Calculated properties

r2SCAN+U gives orthorhombic perovskite CaCrO3 a magnetic moment per formula unit of 0.00 μB.
DFT (r2SCAN) predicts that Al1 Cu1 V2 in I4/mmm, #139 has a net magnetic moment of 0.00 μB per formula unit.
HSE06+D3 gives S16 Ti1 W7 in R3m, #160 a net moment per formula unit of 0.00 μB.
r2SCAN+U gives Cu2 Nb1 O11 Ta3 in C2/c, #15 a total magnetic moment of 0.00 μB per formula unit.
DFT (r2SCAN) gives N2 Ni1 Th1 in Cmcm, #63 (remark: the magnetic order is undecided) a magnetic moment of 0.14 μB per formula unit.
DFT (r2SCAN) predicts that Co6 Ga3 Ge1 Mn6 in R3m, #160 has a total magnetic moment of 13.11 μB per formula unit.
rev-vdW-DF2 gives Mn1 P1 Se3 in C2/m, #12 (remark: other calculations of this phase find no net moment) a magnetic moment of 4.53 μB per formula unit.
r2SCAN+rVV10 gives Cl8 H2 Hf1 Tl1 in C2/m, #12 a magnetic moment of 0.00 μB/formula unit.